Simulation summary

| compound | space group | case | theory | remark | result |
|---|---|---|---|---|---|
| 4H-SiC | - | substitutional F on the C site complexed with substitutional N on the C site | r2SCAN | - | binding energy (positive if they attract) (F_C(+1) + N_C(+1) → F_C–N_C(+2)) -0.26 eV; binding energy (positive if they attract) (F_C(-1) + N_C(+1) → F_C–N_C(0)) 1.15 eV |
| NbPdSi | #62 | (010) biaxial strain, ε∥ = +2.4%, ε⊥ = 0 | HSEsol+SOC | - | computed band gap 0.00 eV |
| AgAl2O(BO3)2 | #5 | - | HSE06 | - | sizes of the largest moments within atomic spheres (Ag) 0.55 μB; sizes of the largest moments within atomic spheres (O) 0.10 μB |
| Ba6Ag5Ga | #71 | - | r2SCAN | - | unscreened plasma energy of free electrons 2.91 eV; least unscreened plasma energy over polarisations 2.59 eV; lowest plasmon 6.67 eV; sunlight absorbed by an opaque piece 47 %; daylight through a 10 nm film 44 %; width of hyperbolic range 0.00 eV |
| MgAg4In2 | #194 | - | r2SCAN | - | volume 19.6 Å³/atom |
| Ir4Cu2B3 | Amm2 | - | r2SCAN | - | elastic constant (C44) 83.1 GPa; elastic constant (C55) 97.0 GPa; elastic constant (C66) 112 GPa |
| Y2CoRh | #38 | - | r2SCAN | - | field gradient Vzz (Co) -1.50 ×10²¹ V/m²; field gradient's asymmetry (Co) 0.67; quadrupole coupling size (Co) 15.3 MHz; highest NQR line (Co) 3.12 MHz; field gradient Vzz (Rh) -5.46 ×10²¹ V/m²; field gradient's asymmetry (Rh) 0.88 |
| In2Se5 | #9 | - | r2SCAN+rVV10 shifted to the HSE06 gap | - | computed onset above band gap 0.16 eV; onset of direct absorption at 10 per μm 2.75 eV; direct absorption at 589 nm 1.4 per μm; efficiency of an ideal solar cell 0.5 μm thick by direct absorption 19.6 % |
| Sr5SnSe6 | C2/m | - | r2SCAN | - | computed band gap 2.40 eV |
| AuCu2Zn | Pmmm | - | MVS | - | density of states within about 0.2 eV of the Fermi level 0.258 states/eV per atom; mean Fermi velocity 10.74 10⁵ m/s |
| YCoO3 | Pnma | at 600 K | r2SCAN+U | - | frequency below which heat is carried (50%) 85 cm-1; frequency below which heat is carried (90%) 278 cm-1 |
| LiCa2PO | #123 | - | PBEsol+D3 | - | elastic constant C33 137.2 GPa; elastic constant C44 55.16 GPa; Poisson's ratio (Hill average) 0.182; longitudinal speed of sound in a polycrystal 7.640 km/s; transverse speed of sound in a polycrystal 4.765 km/s; elastic Debye temperature 612.7 K |
| Zr3TaN4 | #166 | - | r2SCAN | - | volume 11.7 Å³/atom |
| dreyerite (BiVO4) | - | substitutional Al on the vanadium site, 1 of 6 replaced | r2SCAN | - | lattice constant a 7.216 Å; lattice constant c 6.482 Å; mean distance from the doped site to its 4 nearest neighbours 1.785 Å; change in volume per atom -2.128 % |
| Ta8Cd2C4AsP | #44 | - | PBEsol | doubtful: it relaxed to a cell whose proportions differ from the given one's by over 8% | volume 14.5 Å³/atom |
| AgCu2PS4 | #31 | (001) in-plane biaxial strain of +1.6% | PBEsol | - | lowest optical phonon at the zone centre (negative if imaginary) 38.92 cm⁻¹ |